Calculated properties

crystal & symmetry & system & method & energy separation between the VBM and the lowest conduction band at the K point [eV] \\
\hline
GaTe0.364Se0.636 & P63/mmc & random alloy & HSE06 hybrid DFT & 1.93 \\